Computed values

compound	space group	theory	result
K<sub>2</sub>Pu<sub>2</sub>O<sub>7</sub>	C2/c, monoclinic	DFT (r2SCAN)	cell volume V (44 atoms) 724.7 Å³
V<sub>5</sub>Mo<sub>7</sub>	C2/m, monoclinic	DFT-PBEsol	cell volume V (24 atoms) 342.3 Å³
orthorhombic ErCu4Al	Cmmm, no. 65	DFT (r2SCAN)	cell volume V 177.6 Å³; number of atoms in the cell 12
GeHfO3	R3m	DFT-PBEsol	cell volume V (hexagonal axes) 207.2 Å³; number of atoms in the cell 15
K<sub>2</sub>BaMnV<sub>2</sub>O<sub>8</sub>	P-3m1, trigonal	hybrid DFT (HSE06)	cell volume V (Z = 1) 209.7 Å³
SrTiF<sub>5</sub>	C2/c, monoclinic	PET-OMat-S (machine-learned potential)	cell volume V (28 atoms) 477.0 Å³
ThB4O8	C2/m	hybrid DFT (HSE06)	cell volume V 473.7 Å³; number of atoms in the cell 52
In<sub>2</sub>Al<sub>4</sub>As<sub>5</sub>Bi	P3m1, trigonal	PET-MAD-S 1.6 (machine-learned potential)	cell volume V 314.1 Å³; number of atoms in the cell 12; volume per atom 26.17 Å³